Task: estimate the r2SCAN0 result for monoclinic sodium holmium tetrafluoride (NaHoF4) [#15].
Answer: unit cell volume 309.8 Å³ and number of formula units Z 4

Task: estimate the PBEsol result for vacancy-ordered double perovskite rubidium hexachlorotitanate(IV) [#225].
Answer: conventional cell volume (Z = 4) 961.0 Å³

Task: estimate the r2SCAN+rVV10 result for tetragonal Y4SnSb2 [#122].
Answer: unit-cell volume (28 atoms) 781.8 Å³

Task: estimate the r2SCAN result for CsAsH [C2/m].
Answer: cell volume V (12 atoms) 355.9 Å³

Task: estimate the r2SCAN+rVV10 result for orthorhombic W2SeS2Cl [#25].
Answer: conventional cell volume (Z = 1) 109.9 Å³

Q: What does optB86b-vdW give for tetragonal niobium(IV) fluoride (NbF4) [#139]?
A: The unit cell volume (10 atoms) is 136.5 Å³.

Q: What does MACE-MPA-0 (machine-learned potential) give for rhombohedral TaIr3 [#166]?
A: The unit-cell volume (hexagonal axes, Z = 9) is 542.3 Å³.

Task: estimate the r2SCAN+rVV10 result for indium(III) arsenide (InAs).
Answer: cell volume V (Z = 4) 224.9 Å³

Task: estimate the r2SCAN result for tetragonal Au2SiTe4 [#121].
Answer: unit cell volume 423.5 Å³ and number of formula units Z 2

Task: estimate the SOGGA11 result for trigonal Cu2ZrBi2 [#164] (remark: doubtful: it relaxed to a cell whose proportions differ from the given one's by over 8%).
Answer: cell volume (5 atoms) 114.4 Å³ and volume per atom 22.88 Å³

Q: What does LDA give for Ge3S2Se4 [P3m1]?
A: The unit-cell volume (Z = 1) is 185.6 Å³.

Task: estimate the PBE result for K2Pd3S4 [Fddd].
Answer: unit-cell volume 1760 Å³ and number of formula units Z 8

Q: What does r2SCAN+rVV10 give for tetragonal MgGe2Se5 [#122]?
A: The volume of the conventional unit cell (Z = 8) is 1727 Å³.

Task: estimate the r2SCAN result for tetragonal Nb3Ni2Os7 [#123].
Answer: volume of the unit cell 171.7 Å³ and number of atoms in the cell 12

Q: What does PBEsol give for Zr2TiVSi4 [Pmm2]?
A: The unit-cell volume (8 atoms) is 126.6 Å³ and the volume per atom is 15.83 Å³.

Task: estimate the SevenNet-0 (machine-learned potential) result for SrLaAgSe3 [Cmcm].
Answer: cell volume (Z = 4) 673.3 Å³

Q: What does r2SCAN give for tetragonal AgCNH2S2 [#122]?
A: The volume of the conventional unit cell (Z = 8) is 781.8 Å³.

Task: estimate the r2SCAN result for cubic VFeGe [#216].
Answer: conventional cell volume 176.3 Å³, number of atoms in the cell 12 and volume per atom 14.69 Å³

Task: estimate the PBEsol result for orthorhombic copper aluminum telluride (CuAlTe2) [#31].
Answer: conventional cell volume 216.5 Å³ and number of atoms in the cell 8

Q: What does AM05 give for cubic WZn7 [#225]?
A: The cell volume V is 440.3 Å³, the number of atoms in the cell is 32 and the volume per atom is 13.76 Å³.

Task: estimate the LDA result for Hg4SSe2Te [Pmm2].
Answer: cell volume 229.0 Å³, number of formula units Z 1 and volume per atom 28.63 Å³

Task: estimate the PBEsol result for monoclinic In2GaAlAsSb3 [#8].
Answer: volume of the conventional unit cell 478.7 Å³ and number of formula units Z 2

Q: What does r2SCAN give for monoclinic YMn2Co [#13]?
A: The cell volume is 405.8 Å³ and the number of formula units Z is 6.

Task: estimate the HSEsol result for tetragonal PdPtS2 [#84].
Answer: conventional cell volume (16 atoms) 266.6 Å³